| Compound | Space group | Method | Result |
|---|---|---|---|
| AlF3 | Cmcm | r2SCAN | electron Frohlich coupling 3.19; electron polaron binding 266 meV; electron polaron mass 1.2 m_e; hole Frohlich coupling 9.47; mean longitudinal polar phonon 80 meV |
| AsCaLaSe | R3m, no. 160 | r2SCAN+rVV10 and r2SCAN | electron Frohlich coupling 0.973; electron polaron binding 27 meV; electron polaron mass 0.43 m_e; hole Frohlich coupling 1.33; hole polaron binding 37 meV; hole polaron mass 0.97 m_e |
| BeCdO2 | I-42d, no. 122 | r2SCAN | electron Frohlich coupling 1.28; electron polaron binding 85 meV; electron polaron mass 0.43 m_e; mean longitudinal polar phonon 66 meV |
| GeO4Ti | I-4m2, no. 119 | r2SCAN | electron Frohlich coupling 2.17; electron polaron binding 209 meV; electron polaron mass 2.4 m_e; hole Frohlich coupling 2.80; hole polaron binding 274 meV; hole polaron mass 4.6 m_e |
| BeSO4 | I-4 | r2SCAN | electron Frohlich coupling 1.63; electron polaron binding 195 meV; electron polaron mass 0.81 m_e; mean longitudinal polar phonon 117 meV |
| MgTe5Zn4 | P3m1, no. 156 | r2SCAN+rVV10 and r2SCAN | electron Frohlich coupling 0.300; electron polaron binding 8.1 meV; electron polaron mass 0.14 m_e; hole Frohlich coupling 0.844; hole polaron binding 23 meV |
| GeSiO4 | I-4 | r2SCAN | electron Frohlich coupling 1.88; electron polaron binding 157 meV; electron polaron mass 0.77 m_e; mean longitudinal polar phonon 82 meV |